We ran HSE06, on the structure from r2SCANh on α-strontium metatantalate and found that its HSE06 electronic dielectric constant is 4.19.